First-principles data

La2AsO4(N3) (space group C2/m) / r2SCAN+rVV10 / lowest optical vibration: -68 cm⁻¹ / highest vibration at Γ, with the longitudinal shift: 2236 cm⁻¹
RbTl3Br4 (space group Im-3m) / r2SCAN+rVV10 / density: 6.73 g/cm³ / energy above competing phases: 1 meV/atom / cohesive energy: 2.94 eV/atom
WMoP2Br2 (space group P-6m2), pressurized to 1 GPa / vdW-DF-cx / volume: 18.1 Å³/atom
Ga2AlAs3 (space group Imm2), (010) slab, 6.1 Å thick film / PBE / calculated band gap: 0.38 eV
YCu2 (space group Imma), (100) slab, 8.5 Å thick film / r2SCAN / surface energy: 1.44 J/m2
SnNbS2 (space group P63/mmc) / r2SCAN+rVV10 / least plasma energy over polarisations: 2.09 eV / share of sunlight that a flat surface absorbs: 50 % / plasmonic quality −ε1/ε2 at 633 nm: 0.00 / reflectance at 633 nm: 45 % / transmittance of daylight through a film 10 nm thick: 44 % / contrast of the reflectance between polarisations at 633 nm: 13 points
BiCdO2Cl (space group P4mm) / rev-vdW-DF2 / formation energy: -1.30 eV/atom
sphalerite-type CdTe, uniaxially strained by -2% along [111] / Stillinger-Weber (force field) / energy relative to the unstrained cell: 1.901 meV/atom / uniaxial stress, positive in tension: -0.875 GPa
La2ScGaO6 (space group P21/c) / r2SCANh / calculated least direct gap: 5.87 eV / density: 6.50 g/cm³
Th5N6H2 (space group R-3m), (0001) slab / r2SCAN+rVV10 / surface energy: 0.67 J/m2
LiCo2Mn3O8 (space group C2/m) / r2SCAN / density: 5.03 g/cm³ / energy above competing phases: 1 meV/atom / cohesive energy: 4.98 eV/atom
elpasolite Cs2NaYF6 / r2SCAN / shear modulus: 20.8 GPa / Young's modulus: 53 GPa
LuIn3 (space group Pm-3m) / r2SCAN / formation energy: -0.42 eV/atom
NaCo2(PO4)2 (space group P1) / r2SCAN / density: 3.34 g/cm³ / energy above competing phases: 53 meV/atom / cohesive energy: 5.05 eV/atom
monoclinic InSe (space group C2/m) / rev-vdW-DF2 / density: 6.02 g/cm³ / energy above competing phases: 5 meV/atom [lab value: InSe (rhombohedral, R3m): density 5.53 g/cm³]
GaSbO4 (space group I41md) / r2SCANh / formation energy: -1.81 eV/atom
PbPtAs2 (space group R3m), pressurized to 4 GPa / PBE / calculated band gap: 0.00 eV
Zr2MoTc3 (space group R-3m) / r2SCAN / formation energy: -0.29 eV/atom
SnPtS2Se2 (space group P2/m), 2D form, 2-layer / r2SCAN+D3(BJ) / cleavage energy: 0.35 J/m2
ZrGeSb (space group P4/nmm) / rev-vdW-DF2 / density of states within about 0.2 eV of the Fermi level: 0.354 states/eV per atom
Al-doped 4H-SiC (10^17.5 cm⁻³) grown at 1850 °C with an anion share of 1 / VASP (PBEsol with hybrid band edges) / log10 of the holes per cm³: 15.56 / log10 of the compensating charge per cm³: 13.67 / log10 of the solubility per cm³: 19.89 / supersaturation: -1.62 eV
LiRuAl2 (space group Fm-3m) / PBE / density: 4.91 g/cm³ / energy above competing phases: 13 meV/atom / cohesive energy: 4.29 eV/atom / states at Fermi level: 0.39 per eV per atom
CsMgAuTe2 (space group Cmme) / r2SCAN / density: 5.56 g/cm³ / energy above competing phases: -4 meV/atom / cohesive energy: 3.00 eV/atom
SiSn (space group P63mc), +0.75% (0001) biaxial strain / PBEsol / lowest optical phonon at the zone centre (negative if imaginary): 46.19 cm⁻¹